Computed values

Task: estimate the r2SCAN result for Sc₁₂Co₆Sn [Im3̄, No. 204].
Answer: local magnetic moment on Sc -0.13 μB and local magnetic moment on Co 0.70 μB

Task: estimate the r2SCAN result for Fe₂NiPt [I4̄m2, No. 119].
Answer: local magnetic moment on Ni 0.85 μB and local magnetic moment on Pt 0.45 μB

Task: estimate the r²SCAN+U result for CuAu2F8 [P21/c].
Answer: local magnetic moment on Cu 0.81 μB

Q: What does r2SCAN give for Pd4Pt3Cu [C2/m]?
A: The local magnetic moment on Cu is 0.05 μB.